First-principles data

Formula, Space group, Theory, Result
orthorhombic ScCuGa, Pnma, r²SCAN, avg. Bader vol. (Sc) 11.5 Å³; avg. Bader vol. (Cu) 17.9 Å³; avg. Bader vol. (Ga) 19.7 Å³
cubic YbAl₃, Pm3̄m, r²SCAN, avg. Bader vol. (Yb) 15.5 Å³; avg. Bader vol. (Al) 19.5 Å³
hexagonal Na₃Eu₃AlP₄, P6₃mc, r²SCAN, avg. Bader vol. (Na) 11.1 Å³; avg. Bader vol. (Eu) 21.5 Å³; avg. Bader vol. (Al) 6.4 Å³; avg. Bader vol. (P) 41.1 Å³
triclinic C₆H₁₀Br₂HgN₂S₄, P1̄, r2SCAN+rVV10, avg. Bader vol. (N) 13.1 Å³; avg. Bader vol. (H) 5.7 Å³; avg. Bader vol. (Hg) 23.9 Å³; avg. Bader vol. (C) 8.7 Å³; avg. Bader vol. (S) 26.8 Å³; avg. Bader vol. (Br) 38.0 Å³
Ba2GeTe2S2, P21/m, r2SCAN+rVV10, avg. Bader vol. (Ba) 27.4 Å³; avg. Bader vol. (Ge) 15.7 Å³; avg. Bader vol. (Te) 46.4 Å³; avg. Bader vol. (S) 29.8 Å³
triclinic MgAl₂Si₆O₁₆, P1, r²SCAN, avg. Bader vol. (Mg) 5.3 Å³; avg. Bader vol. (Al) 3.6 Å³; avg. Bader vol. (Si) 2.7 Å³; avg. Bader vol. (O) 18.5 Å³
monoclinic BaAgVTe₃, P2₁/m, r2SCAN+rVV10, avg. Bader vol. (Ag) 20.3 Å³; avg. Bader vol. (Ba) 27.7 Å³; avg. Bader vol. (V) 12.8 Å³; avg. Bader vol. (Te) 37.6 Å³
triclinic C₁₂H₁₄O₂S, P1̄, r2SCAN+rVV10, avg. Bader vol. (C) 9.9 Å³; avg. Bader vol. (H) 6.4 Å³; avg. Bader vol. (O) 16.0 Å³; avg. Bader vol. (S) 16.0 Å³
cubic Ba₄MnPa₃O₁₂, Im3̄m, r²SCAN, avg. Bader vol. (Ba) 25.0 Å³; avg. Bader vol. (Mn) 10.5 Å³; avg. Bader vol. (Pa) 15.4 Å³; avg. Bader vol. (O) 15.2 Å³
monoclinic La₆CuTe₅, C2/m, r2SCAN+rVV10, avg. Bader vol. (La) 25.0 Å³; avg. Bader vol. (Cu) 34.4 Å³; avg. Bader vol. (Te) 42.1 Å³
trigonal Cs₃SrHg₂F₉, P3̄m1, r²SCAN, avg. Bader vol. (Cs) 34.7 Å³; avg. Bader vol. (Sr) 16.2 Å³; avg. Bader vol. (Hg) 17.7 Å³; avg. Bader vol. (F) 16.1 Å³
tetragonal K₂OsBr₆, I4/mmm, r2SCAN+rVV10, avg. Bader vol. (K) 22.5 Å³; avg. Bader vol. (Os) 15.3 Å³; avg. Bader vol. (Br) 34.6 Å³
xanthoconite (Ag₃AsS₃), -, r²SCAN, avg. Bader vol. (Ag) 20.7 Å³; avg. Bader vol. (As) 20.6 Å³; avg. Bader vol. (S) 23.3 Å³
trigonal NiScS₂, P3m1, r²SCAN, avg. Bader vol. (Ni) 12.3 Å³; avg. Bader vol. (Sc) 10.1 Å³; avg. Bader vol. (S) 23.2 Å³
tetragonal ordered Zr₂Ga₀.₅Al₀.₅, P4/mcc, r²SCAN, avg. Bader vol. (Zr) 19.7 Å³; avg. Bader vol. (Ga) 22.6 Å³; avg. Bader vol. (Al) 22.8 Å³
spinel CdAl₂S₄, -, r²SCAN, avg. Bader vol. (Cd) 19.7 Å³; avg. Bader vol. (Al) 4.8 Å³; avg. Bader vol. (S) 26.8 Å³